Computed values

Formula & Symmetry & Functional & Total spin moment per formula unit [μB] \\
\hline
MgSiF6 & R-3 & DFT-r2SCAN & 0.00 \\